Computed values

compound	symmetry	method	result
antifluorite magnesium methanide	-	WC	unit-cell volume (12 atoms) 159.9 Å³
Be2GeSiAs2P2	P1	OFR2	unit-cell volume (8 atoms) 144.5 Å³; volume per atom 18.06 Å³
gamma-trigermanium tetranitride	#227	GGA-PBEsol	unit-cell volume 561.2 Å³; number of formula units Z 8; volume per atom 10.02 Å³
La2AlSi2	#71	HISS	unit-cell volume (Z = 2) 233.6 Å³
TiTaTc	#107	r²SCAN+rVV10	unit-cell volume 95.34 Å³; number of atoms in the cell 6
TaTiN2	P321	PET-OMAD-S (machine-learned potential)	unit-cell volume 128.8 Å³; number of formula units Z 3
TcCCl7	#12	r²SCAN+rVV10	unit-cell volume 850.7 Å³; number of formula units Z 4
Sc6AlN7	#71	PET-OMAD-S (machine-learned potential)	unit-cell volume 301.3 Å³; number of formula units Z 2
Cu3VO4	I-42m	r²SCAN	unit-cell volume 184.4 Å³; number of atoms in the cell 16; volume per atom 11.53 Å³
Ba4CaO5	I4/m	r²SCAN	unit-cell volume (20 atoms) 395.2 Å³
Y3Ir	#63	GGA-PBEsol	unit-cell volume (16 atoms) 415.0 Å³; volume per atom 25.94 Å³
RbSbO3	#148	r²SCAN	unit-cell volume (hexagonal axes, Z = 6) 498.0 Å³
Al2GeSiO7	#8	r²SCAN+D3(BJ)-ATM	unit-cell volume (22 atoms) 228.1 Å³
AlIn3O6	#146	r²SCAN+rVV10	unit-cell volume (hexagonal axes) 343.0 Å³; number of formula units Z 3
MgPt5Zn2	#139	r²SCAN	unit-cell volume 235.5 Å³; number of atoms in the cell 16
Ag4GaSn	#74	r²SCAN	unit-cell volume 449.8 Å³; number of formula units Z 4; volume per atom 18.74 Å³
PrCuS2	#14	r²SCAN	unit-cell volume 325.0 Å³; number of formula units Z 4
beta-gallium sesquioxide	#12	WC	unit-cell volume 213.9 Å³; number of formula units Z 4
Ru2Co2NiSi10	#160	GGA-PBEsol	unit-cell volume (hexagonal axes) 605.9 Å³; number of formula units Z 3
MnVSi2	P21	MACE-MPA-0 (machine-learned potential)	unit-cell volume (Z = 2) 100.0 Å³; volume per atom 12.50 Å³
alpha-manganese(II) molybdate	-	HSE06	unit-cell volume 693.6 Å³; number of atoms in the cell 48; volume per atom 14.45 Å³
Sb2Se2ICl	#12	r²SCAN+rVV10	unit-cell volume 735.3 Å³; number of formula units Z 4; volume per atom 30.64 Å³
Lu5HfN6	C2/m	GGA-PBEsol	unit-cell volume (Z = 2) 304.0 Å³
SrMgNBr	#166	LDA	unit-cell volume (hexagonal axes, Z = 6) 448.0 Å³